Simulation summary

Calculations on BaSrNI in P2/m with r²SCAN+rVV10 yield a unit cell volume of 233.1 Å³ and a number of atoms in the cell of 8.
With GFN1-xTB (tight binding), we obtain for B₄P₃N in Imm2, no. 44 a unit cell volume of 224.9 Å³ and a number of atoms in the cell of 16.
Calculations on Na₃DyCl₆ in P2₁/c, no. 14 with r²SCAN+rVV10 yield a unit cell volume of 485.0 Å³, a number of formula units Z of 2 and a volume per atom of 24.25 Å³.
Calculations on SrGaB₂O₆ in R-3, no. 148 with PBEsol yield a unit cell volume (hexagonal axes, Z = 3) of 338.1 Å³.